Simulation summary

Q: What does DFT (r2SCAN) give for hafnium germanide (Hf3Ge2) (space group P4/mbm) (600 K)?
A: The median free path of the heat carriers is 37 nm, the κ-weighted median phonon speed is 2.5 km s⁻¹ and the median heat-carrier lifetime is 15 ps.

Task: estimate the r2SCAN+rVV10 result for potassium erbium sulfide (KErS2) (space group R-3m) (300 K).
Answer: median free path of the heat carriers 28 nm, κ-weighted median phonon speed 2.3 km s⁻¹ and median heat-carrier lifetime 12 ps

Task: estimate the r2SCAN+U result for iron platinum oxide (Fe2Pt2O7) (space group Fd-3m) (600 K).
Answer: median free path of the heat carriers 31 nm, κ-weighted median phonon speed 3.7 km s⁻¹ and median heat-carrier lifetime 7.8 ps

Task: estimate the DFT (r2SCAN) result for strontium nickel nitride (Sr2NiN2) (space group I4/mmm) (600 K).
Answer: median free path of the heat carriers 13 nm, κ-weighted median phonon speed 2.4 km s⁻¹ and median heat-carrier lifetime 4.9 ps

Task: estimate the r2SCAN+U result for nickel oxide (Ni5O6) (space group C2/m) (300 K).
Answer: median free path of the heat carriers 49 nm, κ-weighted median phonon speed 3.6 km s⁻¹ and median heat-carrier lifetime 12 ps

Q: What does DFT (r2SCAN) give for neodymium ytterbium sulfide (NdYbS3) (space group Cmcm) (600 K)?
A: The median free path of the heat carriers is 7.5 nm, the κ-weighted median phonon speed is 2.0 km s⁻¹ and the median heat-carrier lifetime is 3.7 ps.